Calculated properties

Calculations on LiBaBr3 in Pnma with HSEsol yield a unit cell volume of 564.2 Å³ and a number of formula units Z of 4.

Calculations on NiCu2Al3 in No. 123 with PET-OMat-S (machine-learned potential) yield a cell volume V (Z = 1) of 76.58 Å³ and a volume per atom of 12.76 Å³.